crystal & space group & method & total magnetic moment [μB/formula unit] \\
\hline
CsCl-type CoSi & Pm-3m & r2SCAN+rVV10 & 0.92 \\